## Bi₀.₂₅Eu₀.₇₅VO₄ in I4₁/amd, randomly mixed alloy
DFT (r2SCAN) results
average magnitude of the local Eu spin moment (atomic spheres): 5.94 Bohr magnetons

## Ba0.969Ru0.031O in Fm-3m, random alloy
DFT (r2SCAN) results
average magnitude of the local Ru spin moment (atomic spheres): 1.28 Bohr magnetons

## GdTa₀.₆₂₅Nb₀.₃₇₅O₄ in C2/c, randomly mixed alloy
DFT (r2SCAN) results
average magnitude of the local Gd spin moment (atomic spheres): 6.88 Bohr magnetons